Hf2Te (Pnma, #62) / r2SCAN / conventional cell volume: 797.0 Å³ / number of formula units Z: 12 / volume per atom: 22.14 Å³
FeB-type hafnium monosilicide / r2SCAN+rVV10 / conventional cell volume (8 atoms): 134.5 Å³ / volume per atom: 16.81 Å³
NaBaAs (F-43m) / r2SCAN+SOC / conventional cell volume: 420.1 Å³ / number of formula units Z: 4
Cu2AsSeS2 (Cmc2_1, #36) / r2SCAN / conventional cell volume (24 atoms): 489.4 Å³